DFT results

| formula | space group | functional | remark | result |
|---|---|---|---|---|
| SrPb2GeTe4 | P2/m | r2SCAN+rVV10 | - | cell volume (8 atoms) 265.0 Å³ |
| PbGeF8 | Cmmm | DFT (r2SCAN) | - | cell volume (Z = 2) 260.0 Å³ |
| calcite-type InBO3 | R-3c | r2SCAN+rVV10 | - | cell volume (hexagonal axes, Z = 6) 312.0 Å³ |
| AgInSb | I4mm | hybrid DFT (HSE06) | - | cell volume (6 atoms) 142.0 Å³ |
| ScSbO4 | P2/c | DFT (r2SCAN) | - | cell volume (Z = 2) 139.9 Å³ |
| AlGeTe3 | C2/m | rVV10 | - | cell volume 617.9 Å³; number of formula units Z 4 |
| Cd2SSe | I2_12_12_1 | Stillinger-Weber (force field) | - | cell volume (32 atoms) 839.3 Å³ |
| yttrium niobate (YNbO4) | C2/m | DFT (r2SCAN) | - | cell volume 367.0 Å³; number of atoms in the cell 24 |
| Ba2HgBi2 | Ibam | DFT (PBEsol) | - | cell volume 770.6 Å³; number of formula units Z 4 |
| CaLa2Se3 | P-3m1 | DFT (r2SCAN) | - | cell volume (6 atoms) 166.7 Å³ |
| In23C40F37 | P1 | r2SCAN+rVV10 | - | cell volume (Z = 1) 1458 Å³ |
| SrPbLuTaO6 | R3 | DFT (r2SCAN) | - | cell volume (hexagonal axes, Z = 3) 419.4 Å³ |
| TiIr2 | Cmmm | TM | - | cell volume (Z = 4) 172.8 Å³ |
| Cs2NaCrF6 | Fm-3m | DFT (PBEsol) | - | cell volume (40 atoms) 646.1 Å³ |
| WSnS3Se | P3m1 | rev-vdW-DF2 | - | cell volume (Z = 1) 127.2 Å³ |
| Ni2CrWO8 | Pmmn | DFT (r2SCAN) | - | cell volume (Z = 2) 287.0 Å³ |
| VAg2 | C2/m | DFT (PBEsol) | - | cell volume 190.5 Å³; number of formula units Z 4; volume per atom 15.87 Å³ |
| PdNi4 | C2/m | EAM (force field) | - | cell volume 117.9 Å³; number of formula units Z 2 |
| Sn5C2Ge3 | I-4m2 | DFT (PBE) | - | cell volume 489.1 Å³; number of formula units Z 2 |
| Zr3C2N | P-3m1 | DFT (r2SCAN) | - | cell volume 76.55 Å³; number of atoms in the cell 6; volume per atom 12.76 Å³ |
| tetragonal YC2 | I4/mmm | hybrid DFT (HSE06) | - | cell volume 82.88 Å³; number of formula units Z 2; volume per atom 13.81 Å³ |
| Zr2GeSiO8 | Cmm2 | PET-OMat-S (machine-learned potential) | - | cell volume (24 atoms) 261.4 Å³ |
| AlBNP | P3m1 | DFT (r2SCAN) | - | cell volume 45.99 Å³; number of formula units Z 1 |
| FeGeO2 | P4/nmm | r2SCAN+rVV10 | not the ground state | cell volume 110.6 Å³; number of atoms in the cell 8 |
| BaAgSb | P6_3/mmc | hybrid DFT (HSE06) | - | cell volume (Z = 2) 191.5 Å³ |
| Li2MnI6 | R-3 | r2SCAN+rVV10 | - | cell volume (hexagonal axes) 852.4 Å³; number of atoms in the cell 27 |
| Cd3Zn4S3Te4 | R3m | DFT (r2SCAN) | - | cell volume (hexagonal axes, Z = 3) 1142 Å³; volume per atom 27.18 Å³ |
| copper germanium sulfide (Cu2GeS3) | Imm2 | hybrid DFT (HSE06) | - | cell volume 223.6 Å³; number of formula units Z 2 |
| CaCo2Sn2 | I4/mmm | PET-OMat-S (machine-learned potential) | - | cell volume (10 atoms) 203.5 Å³ |
| NiAs-type IrSn | P6_3/mmc | DFT (PBE) | - | cell volume 79.68 Å³; number of atoms in the cell 4 |
| BaCdSbF | P4/nmm | RPBE | - | cell volume (Z = 2) 225.2 Å³ |
| Zr6AgIn | Pm-3 | SCAN+rVV10 | - | cell volume (8 atoms) 171.7 Å³ |